- MnP<sub>2</sub>O<sub>8</sub> (C2/c, No. 15): r²SCAN+U largest spin magnetic moment in an atom-centered sphere 2.54 Bohr magnetons, energy of the lowest competing magnetic order relative to the lowest altermagnetic order -3.0 meV per magnetic atom
- Ca3FeRhO6 (R-3c): r²SCAN+U largest spin magnetic moment in an atom-centered sphere 3.94 Bohr magnetons
- Y<sub>3</sub>Cu (Cmcm, No. 63): DFT (r2SCAN) largest spin magnetic moment in an atom-centered sphere 0.23 Bohr magnetons
- AgCu<sub>2</sub>F<sub>4</sub> (C2/c, No. 15): r²SCAN+U largest spin magnetic moment in an atom-centered sphere 0.75 Bohr magnetons, energy of the lowest competing magnetic order relative to the lowest altermagnetic order -24 meV per magnetic atom
- Ni<sub>3</sub>CrSe<sub>4</sub> (P-43m, No. 215): DFT (r2SCAN) largest spin magnetic moment in an atom-centered sphere 1.54 Bohr magnetons
- Ba<sub>2</sub>MnSe<sub>3</sub> (Pnma, No. 62): r²SCAN+rVV10 largest spin magnetic moment in an atom-centered sphere 4.20 Bohr magnetons, energy of the lowest competing magnetic order relative to the lowest altermagnetic order -35 meV per magnetic atom
- Eu<sub>4</sub>BiI<sub>5</sub> (C2/m, No. 12): r²SCAN+rVV10 largest spin magnetic moment in an atom-centered sphere 6.94 Bohr magnetons
- MnAlPa<sub>2</sub>O<sub>8</sub> (C2/m, No. 12): DFT (r2SCAN) largest spin magnetic moment in an atom-centered sphere 3.20 Bohr magnetons
- VCrIr<sub>2</sub> (P4/mmm, No. 123): DFT (r2SCAN) largest spin magnetic moment in an atom-centered sphere 2.55 Bohr magnetons
- NpCuPO (P4/nmm): DFT (r2SCAN) largest spin magnetic moment in an atom-centered sphere 2.81 Bohr magnetons
- Y<sub>4</sub>MgAl<sub>2</sub> (R-3m, No. 166): DFT (r2SCAN) largest spin magnetic moment in an atom-centered sphere 0.17 Bohr magnetons
- Rb<sub>2</sub>VI<sub>4</sub>Cl<sub>2</sub> (C2/m, No. 12): r²SCAN+U+rVV10 largest spin magnetic moment in an atom-centered sphere 1.03 Bohr magnetons
- Sc<sub>12</sub>Co<sub>5</sub>Ga (Immm, No. 71): DFT (r2SCAN) largest spin magnetic moment in an atom-centered sphere 1.28 Bohr magnetons
- CuVF<sub>6</sub> (I4/mmm, No. 139): DFT (r2SCAN) largest spin magnetic moment in an atom-centered sphere 0.80 Bohr magnetons
- Ba4Bi3NiO12 (Im-3m): r²SCAN+U largest spin magnetic moment in an atom-centered sphere 1.69 Bohr magnetons
- RbOsBr6 (R-3m): r²SCAN+rVV10 largest spin magnetic moment in an atom-centered sphere 1.66 Bohr magnetons
- MnRu<sub>6</sub>Al<sub>5</sub> (Cmmm, No. 65): DFT (r2SCAN) largest spin magnetic moment in an atom-centered sphere 3.02 Bohr magnetons
- Hf<sub>6</sub>Fe<sub>5</sub>Rh (Immm, No. 71): DFT (r2SCAN) largest spin magnetic moment in an atom-centered sphere 1.33 Bohr magnetons
- TlCuPaSe3 (Cmcm): r²SCAN+rVV10 largest spin magnetic moment in an atom-centered sphere 0.97 Bohr magnetons
- FeRh<sub>2</sub>Cu (Fm-3m, No. 225): DFT (r2SCAN) largest spin magnetic moment in an atom-centered sphere 3.36 Bohr magnetons
- Sr<sub>2</sub>MnHfSe<sub>5</sub> (Cmc2<sub>1</sub>, No. 36): r²SCAN+rVV10 largest spin magnetic moment in an atom-centered sphere 4.12 Bohr magnetons, energy of the lowest competing magnetic order relative to the lowest altermagnetic order -44 meV per magnetic atom
- Sr<sub>2</sub>Mn<sub>2</sub>O<sub>4</sub>Se (Pnma, No. 62): DFT (r2SCAN) largest spin magnetic moment in an atom-centered sphere 3.09 Bohr magnetons, energy of the lowest competing magnetic order relative to the lowest altermagnetic order -40 meV per magnetic atom
- Nb<sub>3</sub>MnB<sub>7</sub> (Cmcm, No. 63): DFT (r2SCAN) largest spin magnetic moment in an atom-centered sphere 1.51 Bohr magnetons
- Hf3VP4 (P3m1): DFT (r2SCAN) largest spin magnetic moment in an atom-centered sphere 1.60 Bohr magnetons